DFT (r2SCAN) run on hexagonal BaHgO2 (P-6m2) finished: unit-cell volume = 92.40 Å³, number of atoms in the cell = 4
hybrid DFT (HSE06) run on monoclinic AgCsO2 (C2/c) finished: unit-cell volume (Z = 4) = 399.1 Å³
optB86b-vdW run on Pt3Cd3Ga2 (Pmm2) finished: unit-cell volume (Z = 1) = 144.5 Å³
r2SCAN+rVV10 run on monoclinic SeTe2Zn3 (Cc) finished: unit-cell volume (Z = 4) = 626.9 Å³